Calculated properties

tetragonal NaMnP (P4/nmm) / DFT (PBEsol) (remark: other calculations of this phase find no net moment) / magnetic moment per formula unit 1.29 μB
monoclinic FeNbBr<sub>6</sub> (C2/m) / r2SCAN+U (remark: the magnetic order is undecided) / magnetic moment per formula unit 5.00 μB
Li2Mg3Cl8 (C2/m) / DFT (r2SCAN) / magnetic moment per formula unit 0.00 μB
NaCoGeO4 (P2/c) / DFT (r2SCAN) / magnetic moment per formula unit 0.00 μB
triclinic Dy<sub>2</sub>CuGe<sub>4</sub>O<sub>12</sub> (P-1) / DFT (r2SCAN) (remark: 4f moments left out; the magnetic order is undecided) / magnetic moment per formula unit 1.00 μB
Hf3V2O8 (P2/c) / hybrid DFT (HSE06) / magnetic moment per formula unit 0.00 μB
In3O3(BO3) (P63/m) / hybrid DFT (HSE06) / magnetic moment per formula unit 0.00 μB
rhombohedral YbAmO<sub>4</sub> (R-3m) / DFT (r2SCAN) / magnetic moment per formula unit 3.0 μB